actinium cobalt oxide (AcCoO3) [Pm-3m] was studied in r2SCAN+U, where its conventional cell volume equals 60.40 Å³, its number of formula units Z equals 1 and its volume per atom equals 12.08 Å³.

Within HSE06, intermetallic WPd2 [Immm] is found to have a conventional cell volume of 88.16 Å³ and a number of formula units Z of 2.